Simulation summary

Sb$_{2}$S$_{3}$ (#62)
functional: r2SCAN with spin-orbit coupling
valence-band-edge spin splitting calculated with r²SCAN: 0.000 meV
r²SCAN linear spin-splitting constant α$_{VBM}$: 0.00 eV Å
Rashba contribution to the spin texture at the valence band edge (r2SCAN): 0.00 %
r2SCAN spin splitting at the conduction band minimum: 0.000 meV
r²SCAN linear spin-splitting constant α$_{CBM}$: 0.00 eV Å

Hf$_{3}$ZrN$_{4}$ (#65)
functional: PBEsol
intrinsic resistivity at 300 K: 12.6 μΩ cm

CaMg$_{3}$Zn$_{8}$ (#160)
functional: r²SCAN
density of states at the Fermi level: 0.25 per eV per atom

Ca$_{4}$Au$_{3}$In (#47)
functional: r²SCAN
Ca–Au nearest-neighbor distance: 3.06 angstrom
Ca–In nearest-neighbor distance: 3.18 angstrom

chalcopyrite CdGeP2 (I-42d), In on Cd's site
functional: r2SCAN with HSE06 band edges
charge-state transition level (0/1+) referenced to the VBM: 1.66 eV
charge-state transition level (0/1+) under the CBM: 0.01 eV
measured: CdGeP2 (I-42d): defect level below the conduction band = 0.25 eV (for In, 2.4 to 300 K, donor, transport)

Sc$_{3}$ReC$_{4}$ (#71)
functional: r²SCAN
average volume per atom: 11.6 Å3/atom

K$_{3}$TlTe$_{2}$ (#72)
functional: r2SCAN+rVV10
K 3p orbital occupancy per atom: 6.0
centroid of the occupied K 3p PDOS (E$_{VBM}$ = 0): -14.43 eV
Tl 6s orbital occupancy per atom: 1.9
centroid of the occupied Tl 6s PDOS (E$_{VBM}$ = 0): -5.26 eV
Tl 6p orbital occupancy per atom: 1.3
Te 5s orbital occupancy per atom: 1.8

Ti$_{2}$Co$_{3}$Al$_{2}$ (#160)
functional: PBEsol+DMFT
max. long-lived d moment (PM state): 0.453 μB
largest instantaneous d-shell magnetic moment: 1.655 μB
QP mass enhancement: 1.570

SrRh2Ga3 (Cmcm)
functional: r²SCAN
net magnetization: 0.00 μ_B/atom

Y$_{2}$In$_{2}$AlN$_{5}$ (#166), +3% shear strain between [0001] and [11-20]
functional: vdW-DF
calculated E$_{gap}$: 1.45 eV

Pr$_{2}$O$_{2}$S (#164)
functional: HSE06
remark: 4f levels left out
calculated direct band gap: 4.54 eV

Fe5O(PO4)3 (P21/m)
functional: HSE06
maximum absolute site-projected moment within Fe spheres: 3.94 μB
maximum absolute site-projected moment within O spheres: 0.12 μB

Ba3Sr4 (I4/mmm), Ta substituting for Sr (next to 6 Ba and 8 Sr), 1 in 20
functional: r²SCAN
D(E) averaged from about 0.4 eV below to about 0.4 eV above E$_{F}$: 1.513 states/eV per atom

Rb12NpO7 (R-3)
functional: r2SCAN+rVV10
neptunium 6d density of states at the Fermi energy per eV per neptunium atom: 0.002
neptunium 5f density of states at the Fermi energy per eV per neptunium atom: 0.019
oxygen 2p density of states at the Fermi energy per eV per oxygen atom: 0.010

Li$_{2}$NpSn$_{3}$Se$_{6}$ (#12)
functional: r2SCAN+rVV10
effective hole mass along a direction tilted 2° from the normal to the a–b plane: 0.42 m_0
hole eff. mass (2° from a): 0.66 m_0
hole mass along the b-axis: 1.2 m_0

Tl$_{2}$NiAs$_{2}$O$_{6}$ (#2)
functional: HSE06
maximum absolute site-projected moment within Ni spheres: 1.68 μB

Ba$_{2}$Ta$_{2}$O$_{7}$ (#12)
functional: mBJ
calculated minimum direct band gap: 5.753 eV

YMo$_{2}$SbO$_{9}$ (#15), O vacancy, site 8f at 0.08 0.01 0.9, in the growth that favours it most
functional: r2SCAN with HSE06 band edges
E$_{form}$ (E$_{F}$ at midgap): 1.15 eV

AlCrTa$_{2}$O$_{8}$ (#35)
functional: PBE0
calculated direct band gap: 5.09 eV
mass density: 7.46 g/cm3
decomposition energy ΔE$_{d}$ (compound minus competing phases): 21 meV/atom

Ba2Zr3O8 (C2/m), electrons
functional: HSE06 + SOC
Seebeck coefficient at 900 K and a carrier concentration of 1e+18 cm⁻³: -738 μV/K
Seebeck coefficient at 900 K and a carrier concentration of 1e+19 cm⁻³: -540 μV/K
Seebeck coefficient at 900 K and a carrier concentration of 1e+20 cm⁻³: -344 μV/K
Seebeck coefficient at 900 K and a carrier concentration of 1e+21 cm⁻³: -168 μV/K

Li$_{5}$Ag$_{4}$AuSc$_{6}$In$_{4}$O$_{20}$ (#12), Cd at the In position
functional: the study of a defect (r2SCAN, against HSE06's band edges)
ΔH$_{f}$ of the defect at E$_{F}$ = E$_{VBM}$ + E$_{g}$/2 in its most favorable growth limit: -0.36 eV

ZnGa$_{2}$Te$_{2}$Se$_{2}$ (#5)
functional: r2SCAN+rVV10
calculated smallest direct gap including spin–orbit coupling (SOC): 1.31 eV

Pt$_{5}$AgAs (#123)
functional: r²SCAN
ε$_{1}$ at 633 nm: -15
imaginary part of the dielectric function at 633 nm: 24

melt-quenched amorphous Si$_{25.5}$La$_{9.4}$O$_{65.1}$
functional: r2SCAN with HSE06's shift
remark: a learned potential made the glass
refractive index n at λ = 633 nm: 1.661